Calculated properties

We ran DFT-r2SCAN on orthorhombic perovskite scandium aluminate and found that its calculated smallest valence-to-conduction band separation at the same k-point is 5.36 eV.